[DFT-r2SCAN] ScMgPd14 (No. 123): electrons per atom (filled shells, Sc 3d) = 1.7, band centre from the Fermi level (filled shells, Sc 3d) = -2.76 eV, electrons per atom (filled shells, Pd 4d) = 9.3, band centre from the Fermi level (filled shells, Pd 4d) = -2.54 eV
[DFT-r2SCAN] ZrIr6Al5 (Cmmm): electrons per atom (filled shells, Zr 4d) = 3.0, band centre from the Fermi level (filled shells, Zr 4d) = -4.12 eV, electrons per atom (filled shells, Ir 5d) = 8.1, band centre from the Fermi level (filled shells, Ir 5d) = -3.59 eV, electrons per atom (filled shells, Al 3p) = 2.2, band centre from the Fermi level (filled shells, Al 3p) = -5.01 eV
[DFT-r2SCAN] Er9Fe10Ge10 (No. 71): electrons per atom (filled shells, Ge 4p) = 3.2, band centre from the Fermi level (filled shells, Ge 4p) = -2.99 eV
[r²SCAN+rVV10] C22H24Cl2N2O4 (No. 2): electrons per atom (filled shells, N 2p) = 3.5, band centre from the valence band top (filled shells, N 2p) = -7.34 eV, electrons per atom (filled shells, Cl 3p) = 5.1, band centre from the valence band top (filled shells, Cl 3p) = -3.61 eV
[DFT-r2SCAN] La3Ni3Ga (Cmcm): electrons per atom (filled shells, La 5d) = 2.3, band centre from the Fermi level (filled shells, La 5d) = -1.93 eV, electrons per atom (filled shells, La 4f) = 0.2, band centre from the Fermi level (filled shells, La 4f) = -1.53 eV, electrons per atom (filled shells, Ni 3d) = 8.8, band centre from the Fermi level (filled shells, Ni 3d) = -1.83 eV
[DFT-r2SCAN] SrZnIn6 (No. 123): electrons per atom (filled shells, Zn 3d) = 10, band centre from the Fermi level (filled shells, Zn 3d) = -7.82 eV, electrons per atom (filled shells, In 5s) = 1.2, band centre from the Fermi level (filled shells, In 5s) = -5.89 eV, electrons per atom (filled shells, In 5p) = 2.3, band centre from the Fermi level (filled shells, In 5p) = -3.25 eV
[DFT-r2SCAN] orthorhombic lutetium molybdate: electrons per atom (filled shells, O 2p) = 4.8, band centre from the valence band top (filled shells, O 2p) = -1.67 eV
[DFT-r2SCAN] Cu12Au3Ga (No. 123): electrons per atom (filled shells, Cu 3d) = 9.8, band centre from the Fermi level (filled shells, Cu 3d) = -2.92 eV, electrons per atom (filled shells, Au 5d) = 9.7, band centre from the Fermi level (filled shells, Au 5d) = -5.24 eV, electrons per atom (filled shells, Ga 4s) = 1.4, band centre from the Fermi level (filled shells, Ga 4s) = -7.20 eV
[DFT-r2SCAN] InGa2Al2 (No. 12): electrons per atom (filled shells, In 5s) = 1.3, band centre from the Fermi level (filled shells, In 5s) = -3.99 eV, electrons per atom (filled shells, In 5p) = 1.3, band centre from the Fermi level (filled shells, In 5p) = -4.00 eV, electrons per atom (filled shells, Ga 4s) = 1.1, band centre from the Fermi level (filled shells, Ga 4s) = -6.56 eV
[DFT-r2SCAN] Ba2In3Al4Sn (No. 115): electrons per atom (filled shells, Ba 5p) = 6.0, band centre from the Fermi level (filled shells, Ba 5p) = -14.17 eV, electrons per atom (filled shells, In 5s) = 1.1, band centre from the Fermi level (filled shells, In 5s) = -6.08 eV, electrons per atom (filled shells, In 5p) = 2.5, band centre from the Fermi level (filled shells, In 5p) = -2.92 eV
[DFT-r2SCAN] LaRhZn (Pnma): electrons per atom (filled shells, Zn 3d) = 10, band centre from the Fermi level (filled shells, Zn 3d) = -7.16 eV
[DFT-r2SCAN] PbCuAsO4 (No. 2): electrons per atom (filled shells, As 4s) = 0.6, band centre from the valence band top (filled shells, As 4s) = -10.08 eV, electrons per atom (filled shells, As 4p) = 1.2, band centre from the valence band top (filled shells, As 4p) = -6.31 eV, electrons per atom (filled shells, O 2p) = 5.0, band centre from the valence band top (filled shells, O 2p) = -4.20 eV
[DFT-r2SCAN] Sr4N2S (Cmcm): electrons per atom (filled shells, N 2p) = 4.8, band centre from the valence band top (filled shells, N 2p) = -0.69 eV, electrons per atom (filled shells, S 3p) = 5.4, band centre from the valence band top (filled shells, S 3p) = -3.13 eV
[DFT-r2SCAN] Y2MgIr3Ga4 (P-4m2): electrons per atom (filled shells, Ga 4p) = 2.3, band centre from the Fermi level (filled shells, Ga 4p) = -3.37 eV
[r²SCAN+rVV10] KVS3 (No. 11): electrons per atom (filled shells, K 3p) = 6.0, band centre from the Fermi level (filled shells, K 3p) = -13.29 eV, electrons per atom (filled shells, V 3d) = 3.7, band centre from the Fermi level (filled shells, V 3d) = -3.04 eV, electrons per atom (filled shells, S 3p) = 4.6, band centre from the Fermi level (filled shells, S 3p) = -2.57 eV
[DFT-r2SCAN] Ti10NiSb5 (No. 97): electrons per atom (filled shells, Ti 3d) = 3.0, band centre from the Fermi level (filled shells, Ti 3d) = -1.45 eV, electrons per atom (filled shells, Ni 3d) = 8.8, band centre from the Fermi level (filled shells, Ni 3d) = -2.08 eV, electrons per atom (filled shells, Sb 5s) = 1.5, band centre from the Fermi level (filled shells, Sb 5s) = -10.52 eV
[DFT-r2SCAN] La3PtAl3Ge2 (P-62m): electrons per atom (filled shells, La 5d) = 2.2, band centre from the Fermi level (filled shells, La 5d) = -2.55 eV, electrons per atom (filled shells, La 4f) = 0.2, band centre from the Fermi level (filled shells, La 4f) = -1.96 eV, electrons per atom (filled shells, Pt 5d) = 8.9, band centre from the Fermi level (filled shells, Pt 5d) = -4.08 eV
[DFT-r2SCAN] Y4Ge3S12 (R3c): electrons per atom (filled shells, Y 4d) = 1.7, electrons per atom (filled shells, Ge 4s) = 1.2, band centre from the valence band top (filled shells, Ge 4s) = -10.01 eV, electrons per atom (filled shells, Ge 4p) = 2.2, electrons per atom (filled shells, S 3p) = 4.7, band centre from the valence band top (filled shells, S 3p) = -2.33 eV
[DFT-r2SCAN] CsSb(SO4)F2 (No. 33): electrons per atom (filled shells, Cs 5p) = 6.0, band centre from the valence band top (filled shells, Cs 5p) = -5.41 eV, electrons per atom (filled shells, Sb 5s) = 1.6, band centre from the valence band top (filled shells, Sb 5s) = -5.17 eV, electrons per atom (filled shells, Sb 5p) = 1.3, band centre from the valence band top (filled shells, Sb 5p) = -3.77 eV
[DFT-r2SCAN] KSc(SeO3)2 (No. 62): electrons per atom (filled shells, O 2p) = 4.9, band centre from the valence band top (filled shells, O 2p) = -2.62 eV
[DFT-r2SCAN] Ni4PtSe8 (No. 12): electrons per atom (filled shells, Ni 3d) = 8.6, band centre from the Fermi level (filled shells, Ni 3d) = -2.62 eV, electrons per atom (filled shells, Pt 5d) = 8.7, band centre from the Fermi level (filled shells, Pt 5d) = -3.95 eV, electrons per atom (filled shells, Se 4p) = 4.4, band centre from the Fermi level (filled shells, Se 4p) = -3.91 eV
[DFT-r2SCAN] LaMn2PN (No. 63): electrons per atom (filled shells, La 5d) = 1.9, band centre from the Fermi level (filled shells, La 5d) = -3.17 eV, electrons per atom (filled shells, La 4f) = 0.2, band centre from the Fermi level (filled shells, La 4f) = -2.29 eV, electrons per atom (filled shells, Mn 3d) = 5.6, band centre from the Fermi level (filled shells, Mn 3d) = -2.88 eV
[DFT-r2SCAN] Ba2Mg12Si7 (P-3): electrons per atom (filled shells, Ba 5p) = 6.0, band centre from the valence band top (filled shells, Ba 5p) = -13.94 eV, electrons per atom (filled shells, Si 3p) = 4.5, band centre from the valence band top (filled shells, Si 3p) = -2.26 eV
[DFT-r2SCAN] Hf3RuAl3Ge2 (P-62m): electrons per atom (filled shells, Hf 5d) = 3.1, band centre from the Fermi level (filled shells, Hf 5d) = -2.94 eV, electrons per atom (filled shells, Ru 4d) = 7.6, band centre from the Fermi level (filled shells, Ru 4d) = -2.99 eV, electrons per atom (filled shells, Al 3p) = 2.2, band centre from the Fermi level (filled shells, Al 3p) = -4.37 eV
[r²SCAN+rVV10] magnesium hexafluoroarsenate (No. 2): electrons per atom (filled shells, As 4s) = 0.6, band centre from the valence band top (filled shells, As 4s) = -8.54 eV, electrons per atom (filled shells, As 4p) = 0.9, band centre from the valence band top (filled shells, As 4p) = -4.71 eV, electrons per atom (filled shells, F 2p) = 5.6, band centre from the valence band top (filled shells, F 2p) = -1.87 eV
[r²SCAN+rVV10] C15H14Cl2N2O2 (P-1): electrons per atom (filled shells, N 2p) = 3.7, band centre from the valence band top (filled shells, N 2p) = -4.70 eV, electrons per atom (filled shells, Cl 3p) = 5.1, band centre from the valence band top (filled shells, Cl 3p) = -3.48 eV
[DFT-r2SCAN] Pd2In2Sn (No. 59): electrons per atom (filled shells, Sn 5s) = 1.4, band centre from the Fermi level (filled shells, Sn 5s) = -7.62 eV, electrons per atom (filled shells, Sn 5p) = 2.5, band centre from the Fermi level (filled shells, Sn 5p) = -3.72 eV
[DFT-r2SCAN] Y2Ni4Ge3Sb (No. 115): electrons per atom (filled shells, Y 4d) = 2.1, band centre from the Fermi level (filled shells, Y 4d) = -2.81 eV, electrons per atom (filled shells, Ni 3d) = 8.9, band centre from the Fermi level (filled shells, Ni 3d) = -2.14 eV, electrons per atom (filled shells, Ge 4s) = 1.4, band centre from the Fermi level (filled shells, Ge 4s) = -9.18 eV
[r²SCAN+U] Mn2O(PO4) (No. 62): electrons per atom (filled shells, Mn 3d) = 5.0, band centre from the valence band top (filled shells, Mn 3d) = -3.02 eV, electrons per atom (filled shells, P 3p) = 1.0, band centre from the valence band top (filled shells, P 3p) = -6.52 eV, electrons per atom (filled shells, O 2p) = 5.1, band centre from the valence band top (filled shells, O 2p) = -4.09 eV
[r²SCAN+rVV10] TlAuPaTe4 (P21/m): electrons per atom (filled shells, Pa 5f) = 1.8, band centre from the Fermi level (filled shells, Pa 5f) = -1.50 eV, electrons per atom (filled shells, Te 5s) = 1.7, band centre from the Fermi level (filled shells, Te 5s) = -11.46 eV, electrons per atom (filled shells, Te 5p) = 4.2, band centre from the Fermi level (filled shells, Te 5p) = -2.98 eV
[r²SCAN+rVV10] C18H32O22Y2 (No. 2): electrons per atom (filled shells, O 2p) = 4.8, band centre from the valence band top (filled shells, O 2p) = -3.46 eV
[r²SCAN+rVV10] C12H10CoN8 (No. 2): electrons per atom (filled shells, H 1s) = 0.6, band centre from the valence band top (filled shells, H 1s) = -6.64 eV